DFT results

| formula | symmetry | expt. | method | result |
|---|---|---|---|---|
| Nb3MnCa3N8 | R-3m | - | r2SCAN | energy above hull 62 meV/atom; cohesive energy 5.64 eV/atom; states at Fermi level 0.17 per eV per atom; unenhanced Sommerfeld coefficient 5.9 mJ/(mol K²); density 5.06 g/cm³ |
| ScAu3 | I4/mmm | - | r2SCAN | energy above hull 50 meV/atom; cohesive energy 4.22 eV/atom; states at Fermi level 0.40 per eV per atom; unenhanced Sommerfeld coefficient 3.80 mJ/(mol K²); density 14.7 g/cm³; formation energy with spin-orbit coupling -0.660 eV/atom |
| AgPt3P | C2/m | - | r2SCAN | energy above hull 28 meV/atom; cohesive energy 4.96 eV/atom; states at Fermi level 0.32 per eV per atom; unenhanced Sommerfeld coefficient 3.80 mJ/(mol K²); density 14.43 g/cm³; formation energy with spin-orbit coupling -0.263 eV/atom |
| Pd3Y | I4/mmm | Pd3Y (Pm-3m): Sommerfeld coefficient = 3.48 mJ/(mol K²) (polycrystal, low-temperature specific heat) | r2SCAN | energy above hull 44 meV/atom; cohesive energy 4.94 eV/atom; states at Fermi level 0.43 per eV per atom; unenhanced Sommerfeld coefficient 4.08 mJ/(mol K²); density 9.82 g/cm³ |
| Sr2MgGeN | P4/mmm | - | r2SCAN | energy above hull 132 meV/atom; cohesive energy 3.44 eV/atom; states at Fermi level 0.31 per eV per atom; unenhanced Sommerfeld coefficient 3.65 mJ/(mol K²); density 4.08 g/cm³ |
| SrRhIrSi2 | I-4m2 | - | r2SCAN | energy above hull 0.0 meV/atom; cohesive energy 5.72 eV/atom; states at Fermi level 0.24 per eV per atom; unenhanced Sommerfeld coefficient 2.85 mJ/(mol K²); density 8.14 g/cm³; formation energy with spin-orbit coupling -0.967 eV/atom |
| RhCr | Cmmm | - | r2SCAN | energy above hull 0.0 meV/atom; cohesive energy 4.61 eV/atom; states at Fermi level 0.80 per eV per atom; unenhanced Sommerfeld coefficient 3.78 mJ/(mol K²); density 9.53 g/cm³ |
| Zr5Ge2Sb | I4/mcm | - | r2SCAN | energy above hull 0.0 meV/atom; cohesive energy 5.71 eV/atom; states at Fermi level 0.81 per eV per atom; unenhanced Sommerfeld coefficient 15.36 mJ/(mol K²); density 7.28 g/cm³; formation energy with spin-orbit coupling -0.862 eV/atom |
| Au3CuSc4 | R-3m | - | r2SCAN | energy above hull 6 meV/atom; cohesive energy 4.50 eV/atom; states at Fermi level 0.59 per eV per atom; unenhanced Sommerfeld coefficient 11.04 mJ/(mol K²); density 9.18 g/cm³; formation energy with spin-orbit coupling -0.742 eV/atom |
| GaAg3Mg6 | P2_1/m | - | r2SCAN | energy above hull 27 meV/atom; cohesive energy 2.32 eV/atom; states at Fermi level 0.27 per eV per atom; unenhanced Sommerfeld coefficient 6.4 mJ/(mol K²); density 4.77 g/cm³ |
| Zn2Ca8P | C2/m | - | r2SCAN | energy above hull 63 meV/atom; cohesive energy 2.43 eV/atom; states at Fermi level 0.64 per eV per atom; unenhanced Sommerfeld coefficient 16.6 mJ/(mol K²); density 2.11 g/cm³ |
| Mn2NiO6 | P-31m | - | r²SCAN+U | energy above hull 139 meV/atom; states at Fermi level 0.27 per eV per atom; unenhanced Sommerfeld coefficient 5.67 mJ/(mol K²); density 5.16 g/cm³ |
| Sc2NbRh5B2 | P4/mbm | - | r2SCAN | energy above hull 39 meV/atom; cohesive energy 6.22 eV/atom; states at Fermi level 0.35 per eV per atom; unenhanced Sommerfeld coefficient 8.2 mJ/(mol K²); density 8.70 g/cm³ |
| Ba12Sr6Ca | R-3 | - | r2SCAN | energy above hull 47 meV/atom; cohesive energy 1.94 eV/atom; states at Fermi level 1.07 per eV per atom; unenhanced Sommerfeld coefficient 47.7 mJ/(mol K²); density 3.01 g/cm³ |
| GaIrZrMg | F-43m | - | r2SCAN | energy above hull 95 meV/atom; cohesive energy 4.96 eV/atom; states at Fermi level 0.37 per eV per atom; unenhanced Sommerfeld coefficient 3.52 mJ/(mol K²); density 9.24 g/cm³; formation energy with spin-orbit coupling -0.609 eV/atom |
| InPdTb | P-62m | - | r2SCAN | energy above hull 0.0 meV/atom; states at Fermi level 0.82 per eV per atom; unenhanced Sommerfeld coefficient 5.82 mJ/(mol K²); density 9.67 g/cm³ |
| Sn2Sc6CN | P4/mmm | - | r2SCAN | energy above hull 0.0 meV/atom; cohesive energy 5.40 eV/atom; states at Fermi level 0.54 per eV per atom; unenhanced Sommerfeld coefficient 12.7 mJ/(mol K²); density 4.91 g/cm³; formation energy with spin-orbit coupling -1.096 eV/atom |
| SnRh3Sr3 | Cmcm | - | r2SCAN | energy above hull 16 meV/atom; cohesive energy 4.04 eV/atom; states at Fermi level 0.55 per eV per atom; unenhanced Sommerfeld coefficient 9.10 mJ/(mol K²); density 6.55 g/cm³; formation energy with spin-orbit coupling -0.467 eV/atom |
| MgY4Ge4 | Pnma | - | r2SCAN | energy above hull 3 meV/atom; cohesive energy 4.67 eV/atom; states at Fermi level 0.47 per eV per atom; unenhanced Sommerfeld coefficient 9.90 mJ/(mol K²); density 5.45 g/cm³ |
| CuYAs2 | I4/mmm | - | r2SCAN | energy above hull 17 meV/atom; cohesive energy 4.36 eV/atom; states at Fermi level 0.19 per eV per atom; unenhanced Sommerfeld coefficient 1.76 mJ/(mol K²); density 6.69 g/cm³ |
| V9Ti4 | R-3m | - | r2SCAN | energy above hull 100 meV/atom; cohesive energy 4.59 eV/atom; states at Fermi level 1.55 per eV per atom; unenhanced Sommerfeld coefficient 47.6 mJ/(mol K²); density 5.59 g/cm³ |
| ScPdBaS3 | Cmcm | - | r2SCAN | energy above hull 119 meV/atom; cohesive energy 4.90 eV/atom; states at Fermi level 0.60 per eV per atom; unenhanced Sommerfeld coefficient 8.52 mJ/(mol K²); density 4.86 g/cm³ |
| Ir12Rh3Co | P4/mmm | - | r2SCAN | energy above hull 19 meV/atom; cohesive energy 6.66 eV/atom; states at Fermi level 0.89 per eV per atom; unenhanced Sommerfeld coefficient 33.6 mJ/(mol K²); density 19.91 g/cm³; formation energy with spin-orbit coupling -0.012 eV/atom |
| PtY6O12 | R-3 | - | r2SCAN | energy above hull 49 meV/atom; cohesive energy 6.54 eV/atom; states at Fermi level 0.21 per eV per atom; unenhanced Sommerfeld coefficient 9.5 mJ/(mol K²); density 5.95 g/cm³; formation energy with spin-orbit coupling -3.162 eV/atom |